Within r2SCAN meta-GGA, tetragonal SnZnCo2 (I4/mmm, #139) is found to have a unit-cell volume (8 atoms) of 105.7 Å³ and a volume per atom of 13.21 Å³. Sr2Ag3AsO6 (C2/m) was studied in HSE06 hybrid DFT, where its unit-cell volume (Z = 2) equals 386.6 Å³. monoclinic Pt3Hf5Si8 (Pm, #6) was studied in r2SCAN meta-GGA, where its unit-cell volume equals 261.1 Å³ and its number of formula units Z equals 1. Within DFT-LDA, rhombohedral IrRh3Mg4 (R-3m, #166) is found to have a unit-cell volume (hexagonal axes) of 343.9 Å³ and a number of formula units Z of 3. Within PET-OMAD-S (machine-learned potential), trigonal Nb3SnPb2O9 (P-3m1, #164) is found to have a unit-cell volume (Z = 1) of 197.7 Å³. hexagonal Pd2Ge was studied in rSCAN, where its unit-cell volume equals 135.3 Å³, its number of formula units Z equals 3 and its volume per atom equals 15.03 Å³. Within r2SCAN meta-GGA, RbMo3Se3 (P63/m) is found to have a unit-cell volume (14 atoms) of 345.5 Å³. Within MACE-MPA-0 (machine-learned potential), trigonal RuV2 (P-3m1, #164) is found to have a unit-cell volume (Z = 2) of 81.28 Å³. Within DFT (PBEsol), monoclinic ZnHgCd4Se3Te3 (Cm, #8) is found to have a unit-cell volume (24 atoms) of 725.0 Å³. trigonal AgNi4Ir (P3m1, #156) was studied in DFT (PBEsol), where its unit-cell volume (6 atoms) equals 73.93 Å³. Within DFT-LDA, NaAuC2 (P4/mmm) is found to have a unit-cell volume (4 atoms) of 66.45 Å³. demicheleite-(Cl) (BiSCl) (Pnma, #62) was studied in MACE-MPA-0+D3(BJ) (machine-learned potential) (remark: doubtful: it relaxed to a cell whose proportions differ from the given one's by over 8%), where its unit-cell volume (12 atoms) equals 315.9 Å³. orthorhombic WVGeSi3 (Amm2, #38) was studied in MACE-MPA-0 (machine-learned potential), where its unit-cell volume (12 atoms) equals 162.8 Å³. trigonal WZrTa2C2 (P3m1, #156) was studied in MACE-MPA-0 (machine-learned potential), where its unit-cell volume equals 84.24 Å³, its number of atoms in the cell equals 6 and its volume per atom equals 14.04 Å³. Cr2AlO4 (I41/amd) was studied in PET-OMat-S (machine-learned potential) (remark: doubtful), where its unit-cell volume equals 292.9 Å³ and its number of formula units Z equals 4. Within PBE+D3(BJ), trigonal NbZrSe4 (P-3m1, #164) is found to have a unit-cell volume (12 atoms) of 268.0 Å³. delafossite AgInO2 (R-3m) was studied in PBE+D3(BJ), where its unit-cell volume (hexagonal axes) equals 182.8 Å³, its number of atoms in the cell equals 12 and its volume per atom equals 15.23 Å³. Within r²SCAN+SOC, monoclinic ThLi2GeSe4 (P2/m, #10) is found to have a unit-cell volume (8 atoms) of 189.6 Å³. Within DFT (PBEsol), TiNiSi-type LaPtSn (Pnma) is found to have a unit-cell volume (Z = 4) of 280.7 Å³. tetragonal InIr2Ti (I4/mmm, #139) was studied in HISS, where its unit-cell volume (8 atoms) equals 122.8 Å³ and its volume per atom equals 15.35 Å³. Within r2SCAN meta-GGA, cubic Mg2Sc6CO (Fm-3m, #225) is found to have a unit-cell volume (40 atoms) of 753.2 Å³. orthorhombic Mn2WSi (Cmmm, #65) was studied in PET-OMat-S (machine-learned potential), where its unit-cell volume equals 97.76 Å³ and its number of atoms in the cell equals 8. Within optPBE-vdW, monoclinic GaInMo2O6 (Pm, #6) is found to have a unit-cell volume (10 atoms) of 136.6 Å³. Within r2SCAN meta-GGA, monoclinic UBa2Li2S5 (C2/m, #12) is found to have a unit-cell volume of 492.4 Å³ and a number of atoms in the cell of 20.